Simulation summary

Q: What does r²SCAN give for Sr2SnGeO6 (R-3)?
A: The volume of the conventional unit cell (hexagonal axes) is 363.0 Å³ and the number of atoms in the cell is 30.

Q: What does PET-MAD-S 1.6+D3(BJ) (machine-learned potential) give for Sr₃Hf₂SnO₉ (P4/mmm, No. 123)?
A: The cell volume V is 204.9 Å³, the number of formula units Z is 1 and the volume per atom is 13.66 Å³.

Q: What does MACE-MPA-0 (machine-learned potential) give for CoNi₃Ge₂Si₂ (Pm, No. 6)?
A: The unit cell volume (Z = 1) is 101.7 Å³ and the volume per atom is 12.72 Å³.

Q: What does MACE-MPA-0 (machine-learned potential) give for TiS₂ (I4₁/amd, No. 141)?
A: The unit cell volume is 239.7 Å³ and the number of formula units Z is 4.